First-principles data

## KLuS2(0001) (R-3m)/InSb(110) (F-43m) heterostructure
r2SCAN+rVV10 with HSE06 band edges results
valence offset (film less substrate): 0.41 eV
conduction offset (film less substrate): 3.61 eV

## PbTe(110) (Fm-3m)/CsCl(110) (Pm-3m) heterostructure
r2SCAN+rVV10 with HSE06 band edges results
valence offset (film less substrate): 2.56 eV